Simulation summary

Compound & Symmetry & System & Functional & Remark & Result \\
\hline
monoclinic hafnium oxide & - & $\mathrm{In_{Hf}}$–$\mathrm{Sc_{Hf}}$ complex & HSE06 & the host may rearrange around In_Hf–Sc_Hf(+1); the host may rearrange around In_Hf(+1); the host may rearrange around Sc_Hf(+1) & association energy (isolated defects minus complex) for Fermi level at the host's own trapped hole's level 0.06 eV \\
4H-SiC & P63mc & Ga on Si's site next to S on C's site & HSE06 & - & association energy (isolated defects minus complex) for ($\mathrm{Ga_{Si}}$–$\mathrm{S_{C}}$)$^{•}$ from $\mathrm{Ga_{Si}}$′ + $\mathrm{S_{C}}^{••}$ 1.38 eV; association energy (isolated defects minus complex) for ($\mathrm{Ga_{Si}}$–$\mathrm{S_{C}}$)$^{×}$ from $\mathrm{Ga_{Si}}$′ + $\mathrm{S_{C}}^{•}$ 0.98 eV \\
gallium nitride (GaN) & - & $\mathrm{Al_{Ga}}$–$\mathrm{Fe_{Ga}}$ complex & HSE06 & - & association energy (isolated defects minus complex) for p-type limit, E$_{F}$ = E$_{v}$ 0.01 eV; association energy (isolated defects minus complex) for E$_{F}$ = E$_{v}$ + E$_{g}$/2 0.01 eV; association energy (isolated defects minus complex) for n-type limit, E$_{F}$ = E$_{c}$ 0.03 eV; association energy (isolated defects minus complex) for neutral pair from neutral constituents 0.01 eV \\